DFT results

At the WC level, La2RuMnO6 in Fm-3m (remark: another spin order may be lower) shows a total spin moment of 3.97 μB per formula unit.
At the WC level, tetragonal iron mononitride in I4/mmm shows a net moment of 0.00 μB per formula unit.
At the r²SCAN level, trigonal Li₂GeWO₆ in P312 shows a magnetic moment of 0.00 μB per formula unit.
At the r²SCAN level, orthorhombic PdVO₃ in Cmcm (remark: the magnetic order is undecided) shows a total magnetic moment of 1.0 μB/formula unit.
At the r²SCAN level, monoclinic Ca₃ZnGe₃ in C2/m shows a total spin moment per formula unit of 0.00 μB.
According to r²SCAN, orthorhombic MnRuOs₃ in Cmcm has a magnetic moment per formula unit of 0.00 μB.
At the HSE level, RbGdTi2O6 in Cmc21 (remark: the magnetic order is undecided) shows a total spin moment of 0.00 μB/formula unit.
According to r²SCAN, orthorhombic Ca₆MgPd₂ in Immm has a magnetic moment per formula unit of 0.00 μB.
At the WC level, orthorhombic CrMoRu₆Al₄ in Amm2 (remark: another spin order may be lower) shows a total spin moment of 1.52 μB per formula unit.
According to r²SCAN+U+rVV10, monoclinic AuCrI₄ in C2/c has a magnetic moment per formula unit of 3.0 μB.
At the r²SCAN level, rhombohedral BeGaAlO₄ in R3m shows a net moment per formula unit of 0.00 μB.
At the r²SCAN level, GeSiO4 in I-4 shows a total spin moment per formula unit of 0.00 μB.